Simulation summary

RbSmTe2 [R-3m], at 300 K | r2SCAN+rVV10 | κ_L,a 2.9 W/(m·K) | lattice thermal conductivity κ_l in the b direction 2.9 W/(m·K) | c-axis lattice thermal conductivity 2.0 W/(m·K)
AgNi2VS4 [P-42m, No. 111], at 300 K | r²SCAN | lattice contribution to the thermal conductivity 1.8 W/(m·K) | κ_lat without phonon-isotope scattering 1.8 W/(m·K) | κ_lat (grain size 100 nm) 1.2 W/(m·K) | lattice contribution to the thermal diffusivity 0.99 mm²/s | constant-volume volumetric heat capacity ρc_v 1.77 MJ/(m³ K) | heat-capacity-weighted phonon–phonon linewidth in per cent of frequency 2.8
Mg3MoN4 [Pmn2_1, No. 31], at 300 K | r²SCAN | lattice contribution to the thermal conductivity 40 W/(m·K) | κ_lat without phonon-isotope scattering 43 W/(m·K) | κ_lat (grain size 100 nm) 17 W/(m·K) | lattice contribution to the thermal diffusivity 17 mm²/s | constant-volume volumetric heat capacity ρc_v 2.29 MJ/(m³ K) | heat-capacity-weighted phonon–phonon linewidth in per cent of frequency 0.65
ordered In0.5Al0.5N [Pmc2_1, No. 26], at 600 K | r²SCAN | lattice contribution to the thermal conductivity 30 W/(m·K) | κ_lat without phonon-isotope scattering 30 W/(m·K) | κ_lat (grain size 100 nm) 14 W/(m·K) | lattice contribution to the thermal diffusivity 10 mm²/s | constant-volume volumetric heat capacity ρc_v 2.92 MJ/(m³ K) | heat-capacity-weighted phonon–phonon linewidth in per cent of frequency 0.92